DFT results

GaIn3Ca (space group No. 12) | r2SCAN | electric field gradient Vzz at Ca 0.44 ×10²¹ V/m² | EFG asymmetry parameter η at the Ca site 0.18 | absolute value of eQV_zz/h at the calcium nucleus 0.437 MHz | position of the highest-frequency peak in the calcium NQR spectrum 0.093 MHz | electric field gradient Vzz at Ga 1.98 ×10²¹ V/m² | EFG asymmetry parameter η at the Ga site 0.87
β-Mo2N(001)/orthorhombic strontium hafnate (010) stack | r2SCAN+rVV10 (remark: this method failed a lab check: work of separation) | work of separation W_sep 2.59 J m-2
Fe4Mn (space group No. 69) | r2SCAN | ρ_calc 7.64 g/cm³
Zr2TiRu3 (space group P4/mmm) | r2SCAN | mean ε2 over 800–2500 nm (interband only, no Drude term) 27